Computed values

When CdHg4SeTe4 (space group Imm2, #44) is calculated with PET-OMAD-S+D3(BJ) (machine-learned potential), the unit cell volume (20 atoms) is 642.8 Å³. We ran PET-OMat-S (machine-learned potential) on PbSn2ZnS4 (space group P1, #1) and found that its cell volume V (8 atoms) is 210.1 Å³. We ran DFT-r2SCAN on GaS (space group R3m, #160) and found that its unit cell volume (hexagonal axes) is 270.7 Å³, its number of atoms in the cell is 12 and its volume per atom is 22.56 Å³. When Ti4GaC2S (space group P-6m2, #187) is calculated with DFT-HSE06, the cell volume (Z = 1) is 103.0 Å³. When Zr2BN (space group Cmcm, #63) is calculated with DFT-r2SCAN, the unit cell volume (16 atoms) is 206.1 Å³ and the volume per atom is 12.88 Å³. When SrPdBi (space group Pnma, #62) is calculated with DFT-r2SCAN, the cell volume V is 317.6 Å³ and the number of atoms in the cell is 12. When Sc5Co4Ni (space group P4/mmm, #123) is calculated with SevenNet-l3i5 (machine-learned potential), the unit cell volume is 153.6 Å³, the number of atoms in the cell is 10 and the volume per atom is 15.36 Å³. When PtGaSe (space group Pmn21) is calculated with DFT-r2SCAN, the cell volume (6 atoms) is 115.1 Å³ and the volume per atom is 19.19 Å³. We ran DFT-r2SCAN on Co3Ga (space group Pm-3m, #221) and found that its volume of the unit cell is 46.36 Å³ and its number of formula units Z is 1. We ran SOGGA11 on Cu2ZnGeS2Se2 (space group Fmm2) and found that its unit cell volume is 652.2 Å³ and its number of atoms in the cell is 32. We ran DFT-PBEsol on MnBeZn2O4 (space group I-42m) and found that its volume of the unit cell is 167.8 Å³ and its number of atoms in the cell is 16. When Sc3HfFePd3Sb4 (space group R3m, #160) is calculated with r2SCAN+rVV10, the unit cell volume (hexagonal axes, 36 atoms) is 739.8 Å³ and the volume per atom is 20.55 Å³. We ran MS2 on P2O2Se (space group I4/mmm, #139) and found that its unit cell volume (10 atoms) is 123.8 Å³. When cubic perovskite PbHfO3 is calculated with DFT (LDA), the cell volume is 67.82 Å³ and the number of formula units Z is 1. When Rh2Si3Te3 (space group R-3, #148) is calculated with r2SCAN+rVV10, the unit-cell volume (hexagonal axes) is 2049 Å³ and the number of formula units Z is 12. We ran DFT-r2SCAN on ZnPt3O6 (space group Cmmm, #65) and found that its unit cell volume is 224.6 Å³ and its number of atoms in the cell is 20. When GaSc7N8 (space group Pmm2, #25) is calculated with SevenNet-0 (machine-learned potential), the volume of the conventional unit cell is 229.4 Å³ and the number of formula units Z is 1. We ran DFT-PBEsol on Ga5PAs3Sb (space group Imm2) and found that its unit cell volume (20 atoms) is 464.3 Å³. When Al3NSb2 (space group P3m1, #156) is calculated with DFT-PBE, the volume of the conventional unit cell is 137.8 Å³ and the number of formula units Z is 1. We ran DFT-HSE06 on Rb2AuI (space group R-3m) and found that its volume of the unit cell (hexagonal axes) is 585.2 Å³ and its number of atoms in the cell is 12. We ran PET-OMat-S+D3(BJ) (machine-learned potential) on In2Ga2Te3S3 (space group Cm, #8) and found that its unit cell volume is 532.1 Å³ and its number of atoms in the cell is 20. We ran DFT-PBEsol on WFeSi (space group F-43m, #216) and found that its unit cell volume is 166.1 Å³ and its number of formula units Z is 4. When LaAuO2 (space group P2/c, #13) is calculated with optPBE-vdW, the cell volume V (8 atoms) is 149.6 Å³. We ran PET-MAD-S 1.6 (machine-learned potential) on Sr2Au (space group Cmce, #64) and found that its volume of the unit cell (12 atoms) is 494.5 Å³. We ran PET-MAD-S 1.6 (machine-learned potential) on CsZnAlP2 (space group C2/m, #12) and found that its unit cell volume is 514.4 Å³ and its number of atoms in the cell is 20. When Hf3GaO (space group Cmcm, #63) is calculated with SevenNet-l3i5 (machine-learned potential), the unit cell volume is 335.5 Å³ and the number of formula units Z is 4. We ran DFT-PBE on TbFe4P12 (space group Im-3) and found that its conventional cell volume is 471.2 Å³ and its number of atoms in the cell is 34. We ran optPBE-vdW on OsCuO3 (space group R-3) (remark: doubtful: it relaxed to a cell whose proportions differ from the given one's by over 8%) and found that its unit-cell volume (hexagonal axes, Z = 6) is 334.6 Å³ and its volume per atom is 11.15 Å³. We ran SevenNet-l3i5 (machine-learned potential) on GeO2 (space group C2/m, #12) and found that its conventional cell volume is 1588 Å³ and its number of formula units Z is 24. When Sr2CeAu6Ge6 (space group Fmmm, #69) is calculated with DFT-PBEsol, the unit-cell volume (Z = 4) is 1240 Å³. We ran DFT-r2SCAN on Mg8Ga11Sn8As27 (space group I-4, #82) and found that its volume of the conventional unit cell (Z = 2) is 2768 Å³. We ran DFT-PBEsol on rock-salt RbBr (space group Fm-3m) and found that its volume of the unit cell is 321.1 Å³, its number of formula units Z is 4 and its volume per atom is 40.13 Å³.